First-principles data

triclinic Ni9O10 (space group P-1) by Boltzmann equation in r2SCAN+U => r2SCAN+U BTE mode-averaged phonon linewidth normalized by frequency at room temperature 1.40 %
BeMnO2 (space group I-42d), temperature: 300, grain: 20 by Boltzmann equation in r2SCAN+U => r2SCAN+U BTE mode-averaged phonon linewidth normalized by frequency at room temperature 0.87 %, wave-like tunneling fraction of the lattice thermal conductivity at room temperature from the Boltzmann transport equation with r2SCAN+U 1.44 %
triclinic SrMgMn(PO4)2 (space group P-1) by Boltzmann equation in r2SCAN+U => r2SCAN+U BTE mode-averaged phonon linewidth normalized by frequency at room temperature 9.70 %